First-principles data

orthorhombic Hf3NiGe2 (Pnma) by r²SCAN → volume of the unit cell 423.3 Å³, number of formula units Z 4, volume per atom 17.64 Å³
Cu3Ge (I4/mmm) by PBEsol → volume of the unit cell (Z = 2) 97.79 Å³, volume per atom 12.22 Å³
monoclinic La7Rh5 (C2/m) by r²SCAN → volume of the unit cell 664.8 Å³, number of formula units Z 2
rhombohedral LiSnCl3 (R3c) by r²SCAN → volume of the unit cell (hexagonal axes) 768.6 Å³, number of atoms in the cell 30, volume per atom 25.62 Å³
rhombohedral PtGeSTe (R3m) by revTPSS → volume of the unit cell (hexagonal axes, Z = 3) 237.3 Å³
orthorhombic GeSb2O5 (Pnma) by r2SCAN+rVV10 → volume of the unit cell (32 atoms) 429.4 Å³, volume per atom 13.42 Å³
CsNi30Sn6Te12 (Cmmm) by r2SCAN+rVV10 → volume of the unit cell (Z = 2) 1994 Å³
trigonal BaSi2 by PET-MAD-S 1.6 (machine-learned potential) → volume of the unit cell (Z = 1) 76.05 Å³
β-tridymite SiO2 by non-SCC DFTB (tight binding) → volume of the unit cell 194.6 Å³, number of atoms in the cell 12
monoclinic ordered ZnSiS1.5Te1.5 (C2/m) by PET-OMAD-S (machine-learned potential) → volume of the unit cell 422.2 Å³, number of atoms in the cell 20
trigonal ordered Sn0.25Si0.25Ge0.5 (P3m1) by PBE → volume of the unit cell 103.2 Å³, number of atoms in the cell 4
hexagonal Zr3Ga (P63/mmc) by r²SCAN → volume of the unit cell (8 atoms) 165.2 Å³
monoclinic PuCoSi2 (P21/m) by r²SCAN → volume of the unit cell (8 atoms) 130.0 Å³
orthorhombic BaV4C4 (Cmmm) by r²SCAN → volume of the unit cell (Z = 2) 255.4 Å³
rhombohedral La4N3S (R-3m) by HSE06 → volume of the unit cell (hexagonal axes, 24 atoms) 480.7 Å³, volume per atom 20.03 Å³
rhombohedral Mg7S2Se3Te2 (R3m) by r2SCAN+rVV10 → volume of the unit cell (hexagonal axes) 1130 Å³, number of formula units Z 3